Computed values

compound, space group, method, remark, result
MnPd9Cu2 intermetallic, #123, r²SCAN + spin-orbit coupling, -, magnetocrystalline energy -0.11 meV per magnetic atom; spin contribution to the magnetization 0.41 T
Ca2Au2AsP, #156, OFR2, doubtful, E_form -0.92 eV atom⁻¹